TiTaW2 (Cmm2); r²SCAN; lowest ω$_{opt}$(Γ) (< 0 if imaginary): 71.60 cm-1
LaMg2Zn4 (P4/nmm); r²SCAN; density ρ: 5.42 g/cm^3; cohesive energy (E$_{coh}$): 2.15 eV/atom; N(E$_{F}$): 0.386 per eV per atom
Cl$_{2}$O$_{2}$Ta (P$\bar{1}$, triclinic); r2SCAN+rVV10; formation energy from the elements: -2.17 eV/atom
Br$_{3}$CeN (F222, orthorhombic); r²SCAN; cell volume per atom: 47.5 Å3/atom
rock-salt ScS (Fm-3m); r²SCAN; electronic density of states near the Fermi level (within about 0.2 eV): 0.515 states/eV per atom; mean magnitude of the group velocity on the Fermi surface: 7.507 10⁵ m/s; ħω_p (directional average): 6.682 eV; directionally averaged resistivity–mean free path product: 8.688 10⁻¹⁶ Ω m²
L21 TbCu2In; r²SCAN; density ρ: 9.27 g/cm^3; E$_{compound}$ − E$_{competing}$ phases: 28 meV per atom; N(E$_{F}$): 0.32 per eV per atom
HgZnO2 (P42/mmc); r2SCAN+rVV10; formation energy from the elements: -0.91 eV/atom
Ge$_{3}$O$_{9}$Sb$_{2}$, point defect Si$_\text{Ge}$ in a sheet, 1 of 6 replaced; PBEsol+D3; ionization energy: 6.09 eV
rock-salt CZr, +1.5% (001) biaxial strain; GGA-PBEsol; ρ$_{0λ}$ along c: 32.64 10⁻¹⁶ Ω m²; elastic strain energy: 9.411 meV per atom; average in-plane stress (σ$_{xx}$ + σ$_{yy}$)/2 (tensile > 0): 7.664 GPa
OV (P6$_{3}$/mmc, hexagonal); r2SCAN+U; E$_{compound}$ − E$_{competing}$ phases: 34 meV per atom
CCdNi$_{3}$ (Pm$\bar{3}$m, cubic), constrained to the MgCNi$_{3}$ lattice; GGA-PBEsol; total magnetic moment per atom: 0.00 Bohr magnetons per atom
RbS$_{3}$Tl$_{4}$ (I422, tetragonal); GGA-PBEsol; calculated smallest direct gap: 0.42 eV
FFeO (Amm2, orthorhombic); r2SCAN+rVV10; density ρ: 4.17 g/cm^3; E$_{compound}$ − E$_{competing}$ phases: 100 meV per atom; cohesive energy (E$_{coh}$): 4.93 eV/atom [experimental value: FFeO (rutile, P42/mnm): density = 4.56 g/cm³ (X-ray density, X-ray cell)]
Te$_{2}$V, nanosheet, parallel-stacked bilayer, Te on top of V; PW91; electronic density of states near the Fermi level (within about 0.2 eV): 0.576 states/eV per atom; spin polarization near the Fermi level: 4.93 %; maximum site-projected spin moment: 1.163 μB
Br$_{2}$F$_{2}$Ir (Cmmm, orthorhombic); r²SCAN; optical transmission window width above the lowest-energy plasmon: 0.41 eV; hyperbolic bandwidth: 0.03 eV; C* (CIE L*C*h): 10; CIE 1976 lightness (L*): 54; a* (CIE 1976 L*a*b*): -2; CIE b*: 10
BeO$_{4}$W (F$\bar{4}$3m, cubic); SCAN; formation energy from the elements: -2.50 eV/atom
KMoO$_{6}$V (P1, triclinic); HSE; calculated band gap E$_{g}$: 3.96 eV
CrLa$_{2}$MnO$_{6}$ (C2/m, monoclinic); r²SCAN; electron density-of-states effective mass: 1.92 m_0; smallest principal value of the conduction-band effective mass tensor: 0.56 m_0; energy separation to the next conduction band at the CBM: 0.91 eV; density of states effective mass of holes m$_{dh}$: 2.47 m_0; hole effective mass in the lightest direction: 0.66 m_0; largest principal effective mass of holes: 4.18 m_0
CePt$_{2}$Rh (P3$_{1}$21, trigonal); r²SCAN; total magnetic moment per atom: 0.00 Bohr magnetons per atom
PSiV$_{2}$ (Pmn2$_{1}$, orthorhombic); r²SCAN; G: 117 GPa; Young's modulus (Y): 278 GPa
MgBe2N2 (P-3m1); r²SCAN; formation energy from the elements: -1.21 eV/atom
hcp Hf (P63/mmc), +1.5% shear strain between [0001] and [11-20]; PET-OMAD-S (machine-learned potential); lowest ω$_{opt}$(Γ) (< 0 if imaginary): 75.82 cm-1
Ba$_{2}$GeRh (Amm2, orthorhombic); anisotropic Eliashberg theory in PBEsol; critical temperature within the anisotropic Migdal–Eliashberg formalism: 2.3 K
LiNbO3-type O$_{3}$SnZn, point defect Sb$_\text{Sn}$, 1 of 8 replaced; r²SCAN; cell parameter a: 5.287 Å; c lattice constant: 14.07 Å; mean dopant-site bond length (CN = 6): 2.035 Å; lattice volume change on a per-atom basis: 0.988 %